DFT results

With DFT (r2SCAN), we obtain for La7Ni3 (P63mc) a cell volume V of 568.8 Å³, a number of formula units Z of 2 and a volume per atom of 28.44 Å³.

With DFT (PBEsol), we obtain for RbK3Li12Si4O16 (I4/m) a cell volume V of 786.2 Å³ and a number of atoms in the cell of 72.